First-principles data

r²SCAN predicts that Y2B2Br (space group No. 187) has a net magnetic moment of 0.00 μB per formula unit. LDA gives rocksalt NpSe (remark: another spin order may be lower) a total spin moment per formula unit of 3.99 μB. r²SCAN predicts that MnGa4 (space group No. 229) has a total magnetic moment per formula unit of 0.00 μ_B. HSE gives Ba2ZnWO6 (space group Fm-3m) a total magnetic moment per formula unit of 0.00 μ_B. GGA-PBEsol predicts that K2TaRuO6 (space group No. 225) (remark: other calculations of this phase find no net moment) has a total spin moment of 1.36 μB/formula unit. r²SCAN predicts that La16O23(O2) (space group P1) has a magnetic moment of 0.00 μB per formula unit. r²SCAN gives La6CoPd2Pt (space group No. 14) a magnetic moment per formula unit of 0.00 μB. r2SCAN+rVV10 gives VSiSe3 (space group No. 148) a magnetic moment of 0.00 μB per formula unit.